orthorhombic Mg3(BO3)2 [Pnnm], for T = 300 K by r2SCAN meta-GGA => phonon frequency below which 50% of the heat is carried 126 cm^-1, phonon frequency below which 90% of the heat is carried 259 cm^-1
rhombohedral Al4C3, for T = 300 K by r2SCAN meta-GGA => phonon frequency below which 50% of the heat is carried 155 cm^-1, phonon frequency below which 90% of the heat is carried 374 cm^-1
tetragonal Ca2PtN2 [I4/mmm], for T = 300 K by r2SCAN meta-GGA => phonon frequency below which 50% of the heat is carried 60 cm^-1, phonon frequency below which 90% of the heat is carried 193 cm^-1
triclinic SrSe2O5 [P-1], for T = 600 K by r2SCAN meta-GGA => phonon frequency below which 50% of the heat is carried 35 cm^-1, phonon frequency below which 90% of the heat is carried 142 cm^-1
rhombohedral Mg8Mn3O11 [R-3m], for T = 600 K by r²SCAN+U => phonon frequency below which 50% of the heat is carried 180 cm^-1, phonon frequency below which 90% of the heat is carried 381 cm^-1
defect stannite ZnGa2Se4, for T = 600 K by r2SCAN meta-GGA => phonon frequency below which 50% of the heat is carried 42 cm^-1, phonon frequency below which 90% of the heat is carried 87 cm^-1
defect chalcopyrite CdIn2Te4 [I-4], at 600 K by r²SCAN+rVV10 => phonon frequency below which 50% of the heat is carried 26 cm^-1, phonon frequency below which 90% of the heat is carried 49 cm^-1
monoclinic CuZn2F8 [C2/m], for T = 300 K by r2SCAN meta-GGA => phonon frequency below which 50% of the heat is carried 54 cm^-1, phonon frequency below which 90% of the heat is carried 255 cm^-1